DFT results

Crystal & Space group & Functional & Reflectance (450 nm) [%] & Reflectance (550 nm) [%] & Reflectance (633 nm) [%] & Reflectance (650 nm) [%] \\
\hline
HfNb2In & Imm2 & r2SCAN meta-GGA & 51 & 50 & 58 & 60 \\
tetragonal TaNb4Cu4Si4 & I4/m & r2SCAN meta-GGA & 47 & 50 & 52 & 52 \\
K3Ga2Sb2 & Immm & r²SCAN+rVV10 & 30 & 29 & 30 & 30 \\
Sc2CuAl3 & P63/mmc & r2SCAN meta-GGA & 49 & 54 & 56 & 56 \\
SrIrInSn & R3m & r2SCAN meta-GGA & 39 & 54 & 54 & 54 \\
tetragonal Ti4MnCo3 & P4/mmm & r2SCAN meta-GGA & 56 & 53 & 53 & 53 \\
orthorhombic NiIr2Zn8 & Immm & r2SCAN meta-GGA & 51 & 57 & 59 & 60 \\
orthorhombic Hf7Co2Bi2 & Imm2 & r2SCAN meta-GGA & 49 & 47 & 49 & 50 \\
orthorhombic CaLa3S4 & Cmmm & r2SCAN meta-GGA & 15 & 16 & 29 & 36 \\
orthorhombic Mg2Cu2Au3 & Cmmm & r2SCAN meta-GGA & 69 & 73 & 78 & 79 \\
tetragonal Pd7BiP2 & I4/mmm & r2SCAN meta-GGA & 47 & 51 & 55 & 56 \\
CaAl3Si & I4mm & r2SCAN meta-GGA & 55 & 61 & 55 & 54 \\